Simulation summary

Compound; Symmetry; Case; Theory; Remark; Result
orthorhombic Sc₄NTe₃; Cmmm, No. 65; -; r²SCAN; -; "electrons per atom (filled shells, Sc 3d) 1.8; band centre from the Fermi level (filled shells, Sc 3d) -2.62 eV; electrons per atom (filled shells, N 2p) 4.3; band centre from the Fermi level (filled shells, N 2p) -4.24 eV; electrons per atom (filled shells, Te 5s) 1.7; band centre from the Fermi level (filled shells, Te 5s) -12.27 eV"
orthorhombic Sc₆AgAu₅; Cmmm, No. 65; -; r²SCAN; -; volume 19.5 Å³ per atom
tetragonal VWRu₂; P4/mmm, No. 123; -; r²SCAN; -; resistivity times mean free path along worst axis 20.1 ×10⁻¹⁶ Ω m²
TiSi3C4; P3m1; -; r²SCAN; -; formation energy -0.28 eV per atom
rosiaite (lead metaantimonate); -; -0.75% uniaxial strain along [1-100]; GGA-PBEsol; -; static dielectric constant 16.1
orthorhombic KNaAg₂I₄; I222, No. 23; -; r2SCAN+rVV10 shifted to the HSE06 gap; -; "refractive index at long wavelengths 2.01; electronic permittivity 4.06; refractive index at 589 nm 2.11; birefringence at long wavelengths 0.163; birefringence at 589 nm 0.188; Abbe number 15"
trigonal Sr₃AlV₂O₉; P3̄m1, No. 164; -; r2SCAN+U; -; "mean Bader basin volume (Sr) 14.7 Å³; mean Bader basin volume (Al) 3.2 Å³; mean Bader basin volume (V) 6.3 Å³; mean Bader basin volume (O) 11.8 Å³"
monoclinic Ca₂CuRh₃O₈; Cm, No. 8; -; PBEsol+U; signs depend on the cell's orientation; "piezoelectric strain coefficient (d31) 6.2 pC/N; piezoelectric strain coefficient (d32) -1.5 pC/N; piezoelectric strain coefficient (d33) -1.6 pC/N; piezoelectric strain coefficient (d35) 25.4 pC/N"